Calculated properties

Task: estimate the DFT-PBEsol result for Ba4Si2Te7S (Pm).
Answer: volume of the conventional unit cell 504.4 Å³ and number of formula units Z 1

Task: estimate the DFT-PBEsol result for Mg2STe (P3m1).
Answer: volume of the conventional unit cell 220.2 Å³ and number of formula units Z 2

Q: What does DFT-PBEsol give for MgZn2Te3 (No. 119)?
A: The volume of the conventional unit cell is 356.6 Å³, the number of atoms in the cell is 12 and the volume per atom is 29.72 Å³.

Task: estimate the SevenNet-l3i5 (machine-learned potential) result for VCr3Pt12 (No. 229).
Answer: volume of the conventional unit cell (Z = 2) 482.6 Å³ and volume per atom 15.08 Å³

Q: What does PET-MAD-S 1.6+D3(BJ) (machine-learned potential) give for chalcopyrite copper aluminum selenide?
A: The volume of the conventional unit cell (16 atoms) is 340.0 Å³.

Q: What does DFT-r2SCAN give for Sr3Mg3In2Ga (P-62m)?
A: The volume of the conventional unit cell is 267.1 Å³ and the number of formula units Z is 1.

Task: estimate the DFT-r2SCAN result for Sc2SeP (No. 160).
Answer: volume of the conventional unit cell (hexagonal axes, Z = 3) 237.6 Å³ and volume per atom 19.80 Å³

Task: estimate the DFT-r2SCAN result for LaNiGe (P-6m2).
Answer: volume of the conventional unit cell 63.78 Å³ and number of atoms in the cell 3

Task: estimate the DFT-HSE06 result for Lu2Al2GaN5 (No. 166).
Answer: volume of the conventional unit cell (hexagonal axes, Z = 3) 316.0 Å³

Task: estimate the DFT-PBE result for HfTaC2 (No. 6).
Answer: volume of the conventional unit cell (Z = 3) 141.8 Å³

Q: What does DFT-r2SCAN give for Ra3SrTh2O8 (No. 8)?
A: The volume of the conventional unit cell is 567.6 Å³, the number of formula units Z is 2 and the volume per atom is 20.27 Å³.

Task: estimate the DFT-PBEsol result for MgZrIrCu (No. 216).
Answer: volume of the conventional unit cell (Z = 4) 256.4 Å³

Task: estimate the r2SCAN+rVV10 result for PrAgAs2 (Pnma).
Answer: volume of the conventional unit cell 351.2 Å³ and number of formula units Z 4

Q: What does HSE06+D3 give for alpha′-NaV2O5?
A: The volume of the conventional unit cell is 185.8 Å³, the number of formula units Z is 2 and the volume per atom is 11.61 Å³.

Q: What does PBEsol+D3(BJ) give for Ba2SiGe (No. 38)?
A: The volume of the conventional unit cell is 236.5 Å³ and the number of formula units Z is 2.

Q: What does DFT-r2SCAN give for LaPd3Si (No. 99)?
A: The volume of the conventional unit cell is 94.10 Å³ and the number of formula units Z is 1.

Task: estimate the SevenNet-l3i5 (machine-learned potential) result for Mo4Cr3WMn4Mg4 (No. 215).
Answer: volume of the conventional unit cell 226.9 Å³ and number of atoms in the cell 16

Task: estimate the DFT-r2SCAN result for cubic perovskite barium zirconium oxide.
Answer: volume of the conventional unit cell (Z = 1) 74.35 Å³

Task: estimate the DFT (LDA) result for AlSiS (No. 12).
Answer: volume of the conventional unit cell (Z = 4) 246.8 Å³

Q: What does DFT (LDA) give for MoVS4 (No. 51)?
A: The volume of the conventional unit cell is 196.1 Å³ and the number of atoms in the cell is 12.

Task: estimate the DFT (LDA) result for Nb2Sn (No. 139).
Answer: volume of the conventional unit cell 111.1 Å³ and number of atoms in the cell 6

Task: estimate the DFT-r2SCAN result for Mg2ScWO6 (No. 146).
Answer: volume of the conventional unit cell (hexagonal axes, 30 atoms) 326.5 Å³

Task: estimate the DFT-r2SCAN result for LaIrGe (P-6m2).
Answer: volume of the conventional unit cell (3 atoms) 67.83 Å³

Task: estimate the DFT-r2SCAN result for rhenium(IV) fluoride (ReF4) (No. 12).
Answer: volume of the conventional unit cell 444.0 Å³ and number of formula units Z 6

Q: What does PET-OMAD-S+D3(BJ) (machine-learned potential) give for SbTeSe (No. 2) (remark: doubtful)?
A: The volume of the conventional unit cell (Z = 2) is 158.3 Å³.

Task: estimate the DFT-r2SCAN result for LaCu3Au2 (No. 191).
Answer: volume of the conventional unit cell (Z = 1) 107.2 Å³ and volume per atom 17.86 Å³

Task: estimate the MACE-MPA-0 (machine-learned potential) result for Ta5NbMo6 (No. 71).
Answer: volume of the conventional unit cell 405.9 Å³, number of formula units Z 2 and volume per atom 16.91 Å³

Task: estimate the rVV10 result for Heusler Ni2TiSn.
Answer: volume of the conventional unit cell 232.8 Å³, number of atoms in the cell 16 and volume per atom 14.55 Å³

Task: estimate the r2SCAN+rVV10 result for Ag3PtSbTe4 (No. 61).
Answer: volume of the conventional unit cell 1781 Å³ and number of atoms in the cell 72

Q: What does DFT (LDA) give for Ti2PdGe2 (No. 127)?
A: The volume of the conventional unit cell (10 atoms) is 151.3 Å³.

Task: estimate the r2SCAN+U result for MgZnFe4O8 (No. 160).
Answer: volume of the conventional unit cell (hexagonal axes) 446.5 Å³ and number of formula units Z 3

Q: What does r2SCAN+D3(BJ) give for RbCa2Cl5 (No. 71)?
A: The volume of the conventional unit cell (16 atoms) is 424.9 Å³.